## scheelite-type O4PbW, temperature: 300
PBEsol results
lattice thermal conductivity along c at 300 K by the Boltzmann equation in PBEsol: 1.34 W/(m K)